DFT results

| crystal | space group | theory | atomic volume [Å³ per atom] |
|---|---|---|---|
| CaAuZn intermetallic | No. 62 | PBEsol | 21 |
| CaPdGa2Ge | I4mm | SOGGA11 | 20 |
| In5Al2GaN8 | Cm | HISS | 13 |
| Cu₂MoO₄(O₂) | No. 13 | r2SCAN | 13 |